At the DFT-PBE level, Y₄PtGa₁₂ (No. 229) shows a unit-cell volume (34 atoms) of 647.0 Å³. According to DFT-r2SCAN, Ti5PbSi2 (I4/mcm) has a unit-cell volume (32 atoms) of 539.9 Å³. According to DFT-PBE, Li2SrGa2 (I4/mmm) has a unit-cell volume (Z = 2) of 226.9 Å³ and a volume per atom of 22.69 Å³. According to DFT-r2SCAN, CsTiO6I (P312) has a unit-cell volume (9 atoms) of 157.7 Å³. According to DFT-PBE, CoNiGe2 (Pmc21) has a unit-cell volume of 108.0 Å³ and a number of atoms in the cell of 8. At the DFT-r2SCAN level, Nb2PtGa (P21/m) shows a unit-cell volume (8 atoms) of 130.2 Å³ and a volume per atom of 16.28 Å³. According to PET-OMAD-S (machine-learned potential), Cu₂PdSn (No. 123) has a unit-cell volume of 57.76 Å³, a number of formula units Z of 1 and a volume per atom of 14.44 Å³. At the DFT-r2SCAN level, K₂Pb₂O₃ (No. 199) shows a unit-cell volume of 603.1 Å³, a number of atoms in the cell of 28 and a volume per atom of 21.54 Å³.